Calculated properties

formula & space group & system & functional & remark & result \\
\hline
BrLaPt & #164 & wavelength: 530, thickness: 600, diameter: 10, bias: 0.5, gap: HSE06, bands: hse06 & a photodiode's simulation (drift-diffusion, with HSE06's gap and carriers and r2SCAN's spectrum) & - & PD bandwidth 0.35 GHz; quantum efficiency at a wavelength of 530 nm 100 %; bandwidth × quantum efficiency 0.35 GHz; saturation photocurrent density 41.6 A/cm² \\
ClNTl & #71 & - & r2SCAN+rVV10 & - & energy above hull (E$_{hull}$) 48 meV atom⁻¹; cohesive energy of the solid 3.60 eV per atom; crystallographic density D$_x$ 5.00 g/cc; energy of formation including the spin-orbit interaction -0.721 eV per atom \\
MoB2O6 & C2 & - & HSE06, of the electrons alone, at long wavelengths & - & Δn 0.165; n 1.463 \\
CuGeO$_3$ & #12 & ultrathin sheet, 1-layer slab & LDA & not the ground state & surface electron affinity χ 6.1 eV \\
Sc$_5$Si$_3$/GaSb(110) & - & - & r2SCAN with HSE06 band edges & this method failed its lab check & E$_c$ − E$_F$ at the interface 0.28 eV; E$_F$ − E$_v$ at the interface 0.26 eV \\
Mo$_3$Ru$_{12}$W & #187 & neutral W-on-Ru antisite (next to 2 Mo, 8 Ru and 2 W), 48-atom host supercell & r²SCAN & - & mean outward NN displacement Δr around the defect 0.024 Å; maximum change in position of a host atom 0.112 Å \\
α-HIO$_3$ & - & single I ↔ O site swap, charge: 0 & r2SCAN+rVV10 & ends as another defect, in which an exchanged atom lies far from the site that it was given & formation energy of a close antisite pair 4.55 eV \\
Sn3PSe2 & I4/mmm & - & r2SCAN+rVV10 & - & mean Bader atomic volume of tin 22.2 Å^3; mean Bader atomic volume of phosphorus 25.6 Å^3; mean Bader atomic volume of selenium 28.5 Å^3 \\
SrCaAu2Sb2 & Cm & - & r2SCAN+SOC & - & near-Fermi-level density of states (DOS, window half-width ≈ 0.4 eV) 0.240 states/eV per atom \\
Sc6CoAs2 & P-62m & - & r²SCAN & - & orbital-resolved DOS at E$_F$ for Sc 3d (eV⁻¹ per Sc atom) 0.65; orbital-resolved DOS at E$_F$ for Co 3d (eV⁻¹ per Co atom) 0.26; orbital-resolved DOS at E$_F$ for As 4s (eV⁻¹ per As atom) 0.006; orbital-resolved DOS at E$_F$ for As 4p (eV⁻¹ per As atom) 0.052 \\
Ac$_4$As$_3$Cd$_4$O$_4$P & #107 & - & r²SCAN & - & enthalpy of formation -2.0 eV per atom \\
F$_{15}$OSn$_6$Ta & #9 & - & HSE & - & computed minimum direct band gap 4.79 eV; computed E$_g$ (with SOC) 4.70 eV; computed spin-orbit-corrected direct band-gap energy 4.71 eV \\